Computed values

- YScInN3 (P-3m1), P-3m1 order with 0% unlike pairs: LDA (remark: doubtful: it includes the strain energy of another functional's geometry) energy relative to the ordered P3m1 structure -0.460 meV atom⁻¹